La4Mo2O9 (#82)
functional: PBE
unit-cell volume: 486.3 Å³
number of atoms in the cell: 30

As2Pt (#205)
functional: r2SCANh
unit cell volume: 214.6 Å³
number of formula units Z: 4